DFT results

Calculations on tetragonal Cu<sub>2</sub>RbCsF<sub>6</sub> (space group No. 97) with PBE0 yield a volume of 16.1 Å³/atom.
Calculations on Cu2CoAl3 (space group P4/mmm) with GGA-PBEsol yield a volume of 12.4 Å³/atom.